DFT results

| formula | space group | functional | remark | result |
|---|---|---|---|---|
| As3PbZn2 | Cm, No. 8 | GGA-PBEsol | doubtful: it relaxed to a cell whose proportions differ from the given one's by over 8% | volume of the unit cell 295.3 Å³; number of formula units Z 2; volume per atom 24.60 Å³ |
| Al2CaO4 | Fd-3m, No. 227 | r2SCAN+D3(BJ) | - | unit cell volume (56 atoms) 596.8 Å³ |
| MoN | P63/mmc, No. 194 | AM05 | - | cell volume V 78.11 Å³; number of atoms in the cell 8; volume per atom 9.763 Å³ |
| InTiWN2 | P3m1 | r2SCAN meta-GGA | - | volume of the unit cell (Z = 1) 63.30 Å³ |
| rocksalt OSr | Fm-3m, No. 225 | r2SCAN+SOC | - | volume of the conventional unit cell (8 atoms) 137.4 Å³ |
| AlAsInP | R3m, No. 160 | MS2 | - | conventional cell volume (hexagonal axes) 290.5 Å³; number of formula units Z 3; volume per atom 24.21 Å³ |
| InLaO3 | Imma, No. 74 | GGA-PBEsol | - | cell volume 280.3 Å³; number of formula units Z 4 |
| Li2CuO5 | Amm2 | GGA-PBE | - | volume of the conventional unit cell (16 atoms) 159.8 Å³ |
| Sr2MgV2O8 | R-3m | GGA-PBEsol | - | unit cell volume (hexagonal axes, 39 atoms) 515.8 Å³ |
| Ti3GeC2 | P63/mmc | r2SCAN+D3 | - | unit cell volume (12 atoms) 145.0 Å³; volume per atom 12.08 Å³ |
| ordered Hg0.5Zn0.5S0.5Te0.5 | Cm, No. 8 | PET-MAD-S 1.6 (machine-learned potential) | - | cell volume (16 atoms) 432.3 Å³ |
| CsCl-type PTh | - | GGA-PBEsol | - | unit-cell volume (2 atoms) 43.15 Å³ |
| FeMg2O6Ta | P21/m, No. 11 | r2SCAN+U | - | unit cell volume (20 atoms) 207.4 Å³ |
| N3PSi | P21, No. 4 | r2SCAN+rVV10 | - | unit cell volume (10 atoms) 111.2 Å³; volume per atom 11.12 Å³ |
| Sb3SeY4 | Cmmm, No. 65 | r2SCAN meta-GGA | - | volume of the conventional unit cell (16 atoms) 455.7 Å³; volume per atom 28.48 Å³ |
| GaIr2O6 | P321, No. 150 | r2SCAN meta-GGA | - | unit cell volume 275.4 Å³; number of atoms in the cell 27 |